First-principles data

| formula | functional | remark | result |
|---|---|---|---|
| Nd2O2Se(01-11) [P-3m1] on CsH(100) [Fm-3m] | r2SCAN+rVV10 | - | work of separation 0.35 J/m²; shortest distance across 2.46 Å; interface dipole 1.68 eV |
| Sb2Te(0001) [P-3m1] on InGaN2(010) [Pmc2_1] [wurtzite (10-10)] | r2SCAN+rVV10 | this method failed a lab check: work of separation | work of separation 0.840 J/m² |
| Ni(001) on an Al-terminated LiAlO2(101) substrate | r2SCAN+rVV10 | this method failed a lab check: a work of adhesion's change between two substrates | work of separation 1.75 J/m²; work of adhesion (at most twice the metal's surface energy) 1.75 J/m²; contact angle 113 degrees |
| Cu(100) [Fm-3m] on ZrSiS(001) [P4/nmm] | r2SCAN+rVV10 | - | work of separation 1.48 J/m²; shortest distance across 2.35 Å; contact potential -0.140 eV |
| P63/mmc Dy(0001) on Fm-3m Th(111) | r2SCAN+rVV10 | - | work of separation 2.45 J/m²; shortest distance across 3.51 Å; contact potential -0.176 eV |
| LaAlO3(110) [Pm-3m] on InGaSb2(100) [P-4m2] [zincblende (110)] | r2SCAN+rVV10 | - | work of separation 0.644 J/m²; shortest distance across 1.90 Å; interface dipole -0.274 eV |
| Sr2TiO4(001) [I4/mmm] on BeO(10-10) [P6_3mc] | r2SCAN+rVV10 | - | work of separation 0.982 J/m²; shortest distance across 1.59 Å; interface dipole -2.35 eV |
| PtGe2(101) [Pnnm] on CoSi(100) [P2_13] | r2SCAN+rVV10 | - | work of separation 2.82 J/m²; shortest distance across 2.38 Å; contact potential -0.196 eV |
| LiGa(110) [Fd-3m] on CuScS2(11-20) [P3m1] | r2SCAN+rVV10 | this method failed a lab check: work of separation | work of separation 1.17 J/m² |
| PbSe(110) [Fm-3m] on ScNiBi(110) [F-43m] | r2SCAN+rVV10 | - | work of separation 1.82 J/m²; shortest distance across 2.42 Å |
| ZnSiAs2(101) [I-42d] on ZnGeP2(101) [I-42d], coincidence cell 2 | r2SCAN+rVV10 | - | work of separation 2.06 J/m²; shortest distance across 2.26 Å; interface dipole -0.10 eV |
| PdAs2(100) [Pa-3] on TaC(100) [Fm-3m] | r2SCAN+rVV10 | - | work of separation 1.34 J/m²; shortest distance across 2.72 Å; contact potential 1.24 eV |
| Na(110) [Im-3m] on NbO(110) [Pm-3m], coincidence cell 3 | r2SCAN+rVV10 | - | work of separation 0.831 J/m²; shortest distance across 2.27 Å; contact potential 0.377 eV |
| Hf2Te(001) [C2/m] on ZrO2(110) [Fm-3m] | r2SCAN+rVV10 | this method failed a lab check: work of separation | work of separation 1.08 J/m² |
| NiAl(110) on YAlO3(100) (orthorhombic perovskite structure) | r2SCAN+rVV10 | this method failed a lab check: a work of adhesion's change between two substrates | work of separation 1.47 J/m²; work of adhesion (at most twice the metal's surface energy) 1.47 J/m²; contact angle 105 degrees |
| Mg(10-10) [P6_3/mmc] on Y3Ge5(010) [Fdd2] | r2SCAN+rVV10 | - | work of separation 1.45 J/m²; shortest distance across 2.57 Å; contact potential 0.0460 eV |
| Os(0001) [P6_3/mmc] on Sb2Te(0001) [P-3m1] | r2SCAN+rVV10 | - | work of separation 2.06 J/m²; shortest distance across 2.59 Å; contact potential 0.993 eV |
| NiB(010) [Cmcm] on V2AlC(0001) [P6_3/mmc] | r2SCAN+rVV10 | - | work of separation 4.46 J/m²; shortest distance across 2.15 Å; contact potential 0.25 eV |
| AgAlS2(101) [I-42d] on SrHCl(001) [P4/nmm] | r2SCAN+rVV10 | - | work of separation 0.257 J/m²; shortest distance across 2.32 Å; interface dipole 0.931 eV |
| Sr2Ta2O7(010) [Cmcm] on SrTiO3(100) [Pm-3m], coincidence cell 2 | r2SCAN+rVV10 | - | work of separation 1.43 J/m²; shortest distance across 2.10 Å; interface dipole -0.385 eV |
| TiAl(101) [P4/mmm] on HfZrO4(10-2) [P2_1] [ferroelectric hafnia (210)] | r2SCAN+rVV10 | this method failed a lab check: work of separation | work of separation 1.85 J/m² |
| F-43m AlP(110) on P63/mmc LiO(11-20) | r2SCAN+rVV10 | - | work of separation 2.93 J/m²; shortest distance across 1.64 Å; interface dipole 1.95 eV |
| Co(0001) on a Li2O(110) substrate | r2SCAN+rVV10 | this method failed a lab check: a work of adhesion's change between two substrates | work of separation 1.21 J/m²; work of adhesion (at most twice the metal's surface energy) 1.21 J/m²; contact angle 122 degrees |
| CeO2(111) [Fm-3m] on Gd3BiO3(20-1) [C2/m] | r2SCAN+rVV10 | - | work of separation 1.77 J/m²; shortest distance across 2.19 Å; interface dipole -0.27 eV |
| NiSi(011) [Pnma] on Nb3B4(001) [Immm] | r2SCAN+rVV10 | - | work of separation 4.40 J/m²; shortest distance across 2.19 Å; contact potential 0.810 eV |
| GaN(100) [F-43m] on Bi12SiO20(100) [I23] | r2SCAN+rVV10 | - | work of separation 2.85 J/m²; shortest distance across 1.84 Å; interface dipole 3.75 eV |
| P63/mcm Sc5Si3(10-10) on Fd-3m YNi2(110) | r2SCAN+rVV10 | - | work of separation 3.27 J/m²; shortest distance across 2.19 Å; contact potential 0.54 eV |
| ZnS(110) [F-43m] on SiGe(110) [F-43m], coincidence cell 2 | r2SCAN+rVV10 | - | work of separation 1.28 J/m²; shortest distance across 2.16 Å |
| Ag(100) [Fm-3m] on NbB(010) [Cmcm] | r2SCAN+rVV10 | - | work of separation 2.70 J/m²; shortest distance across 2.73 Å; contact potential 0.228 eV |
| In4Sn3O12(001) [P-1] on CuBSe2(101) [I-42d] | r2SCAN+rVV10 | - | work of separation 1.15 J/m²; shortest distance across 1.36 Å; interface dipole -0.222 eV |
| P21/m ZrSe3(001) on R3m KBrO3(11-20) | r2SCAN+rVV10 | - | work of separation 0.21 J/m²; shortest distance across 3.06 Å; interface dipole -0.10 eV |
| P41212 SiO2(101) on Fm-3m HfO2(111), fit 2 | r2SCAN+rVV10 | - | work of separation 2.36 J/m²; shortest distance across 1.60 Å; interface dipole 0.552 eV |